First-principles data

[r²SCAN] Ba8CuAg2 in C2/m: energy above hull (E_hull) = 72 meV atom⁻¹, atomization energy per atom = 2.39 eV/atom, crystallographic density Dx = 4.69 g/cm3